Computed values

[PBEsol] CuAgAu [I4mm, No. 107]: min. optical phonon freq. at Γ (imag. as negative) = 94.70 1/cm, phonon contribution to the basal-plane electrical resistivity at room temperature = 2.800 μΩ cm, c-axis electron-phonon resistivity at room temperature = 3.216 μΩ cm, λ_e-ph = 0.177, mean free path l_e of conduction electrons at room temperature = 30.36 nm
[mBEEF] Hf2Ge [I4/mcm, No. 140]: heat of formation = -0.68 eV atom⁻¹